DFT results

With optB86b-vdW, we obtain for BiInSe$_3$ (R$\bar{3}$m) a sliding energy barrier (higher value if there are two interlayer gaps) of 2.91 meV Å⁻².